Simulation summary

Within r2SCAN+rVV10, K2PuCl6 (P-1) is found to have a site moments (Pu) of 3.85 μB.
Within r2SCAN+U+rVV10, Cu2AuCl6 (C2/c) is found to have a site moments (Cu) of 0.32 μB.
VCo2Pt (P4/mmm) was studied in r2SCAN, where its site moments (V) equals -1.58 μB, its site moments (Co) equals 1.45 μB and its site moments (Pt) equals 0.03 μB.
Within r2SCAN, Hf3Mn2Co7 (R-3m) is found to have a site moments (Mn) of 3.10 μB.
TlCa2PuCl8 (P2/m) was studied in r2SCAN+rVV10, where its site moments (Pu) equals 4.70 μB.
Tl2HgNpCl6 (R3) was studied in r2SCAN+rVV10, where its site moments (Np) equals 2.86 μB.
Within r2SCAN+rVV10, Tl3La2CeTe6 (C2/m) is found to have a site moments (Ce) of 1.05 μB.
Within r2SCAN, CoNi5Ir2 (Pbam) is found to have a site moments (Co) of 2.16 μB and a site moments (Ir) of 0.74 μB.
Na3Ti2VSe6 (C2/m) was studied in r2SCAN, where its site moments (Ti) equals 0.60 μB and its site moments (V) equals 2.30 μB.
Ti6Fe5Co (Cmmm) was studied in r2SCAN, where its site moments (Co) equals 1.22 μB.
Ba2FeO4 (I4/mmm) was studied in r2SCAN+U, where its site moments (Fe) equals 3.49 μB.
Within r2SCAN, Fe2IrPd2Pt2 (C2/m) is found to have a site moments (Fe) of 3.43 μB, a site moments (Ir) of 0.72 μB, a site moments (Pd) of 0.30 μB and a site moments (Pt) of 0.36 μB.
Within r2SCAN, TaFeCoSn (F-43m) is found to have a site moments (Ta) of -0.18 μB, a site moments (Fe) of 1.32 μB and a site moments (Co) of 1.17 μB.
Mn6Co5Zn (Cmmm) was studied in r2SCAN, where its site moments (Zn) equals -0.08 μB.
NaInWF6 (P-31c) was studied in r2SCAN+U, where its site moments (W) equals 0.96 μB and its site moments (F) equals 0.03 μB.
Within r2SCAN+U, Cd2Mn(PO4)2 (P-1) is found to have a site moments (Mn) of 4.22 μB.